| crystal | space group | system | theory | remark | result |
|---|---|---|---|---|---|
| Sr₂HfRuO₆ | I4/m | - | DFT-PBEsol | doubtful: the average over energy may be far from the value at the Fermi level itself, and can even change the other way | near-Fermi-level density of states (DOS, window half-width ≈ 0.4 eV) 0.299 states/eV per atom; spin polarization near EF -60.66 % |
| WMo₂ReS₈ | Pmm2 | scandium substitutional on molybdenum (site 1 of 2), 1 in 4 | PBE+D3(BJ) | doubtful | near-Fermi-level density of states (DOS, window half-width ≈ 0.4 eV) 0.147 states/eV per atom |
| HfTi3C4 | Pm-3m | - | optB88-vdW | - | near-Fermi-level density of states (DOS, window half-width ≈ 0.4 eV) 0.157 states/eV per atom |
| B2 TaMo | - | 1 + 1 superlattice | WC | - | near-Fermi-level density of states (DOS, window half-width ≈ 0.4 eV) 0.655 states/eV per atom |